Compound & Symmetry & System & Theory & Work function [eV] & experimental value \\
\hline
Y$_{5}$SiTe$_{4}$ & I4/m & (110) face & r²SCAN+rVV10 & 2.98 & - \\
VO$_{2}$(M1) & P2$_{1}$/c & (010) face, top layer O, then V & r2SCAN & 6.17 & VO2 (P21/c): work function = 4.81 eV \\
Zr5CuBi3 & P63/mcm & (21-30) surface & r²SCAN+rVV10 & 3.99 & - \\
Ga$_{2}$ZnZr$_{2}$ & P4/mbm & (100) face & r2SCAN & 4.20 & - \\